Computed values

r2SCAN gives Ca3Pd7Cu2 (R-3m) a ħω_p (intraband, unscreened) of 3.49 eV, a minimum principal-axis bare plasma energy ħω_p,min of 2.86 eV, a lowest volume plasmon energy E_p of 8.44 eV, a plasmonic FOM (−Re ε/Im ε) at 633 nm of 0.41, a solar absorptance α_s (opaque) of 39 % and a visible transmittance T_vis at a film thickness of 10 nm of 27 %.

r2SCAN predicts that CrNiRh2 (I4/mmm) has a ħω_p (intraband, unscreened) of 5.32 eV, a lowest volume plasmon energy E_p of 9.15 eV, a plasmonic FOM (−Re ε/Im ε) at 633 nm of 0.56, a solar absorptance α_s (opaque) of 27 %, a visible transmittance T_vis at a film thickness of 10 nm of 16 % and a mean imaginary part of the interband dielectric function from 800 to 2500 nm of 72.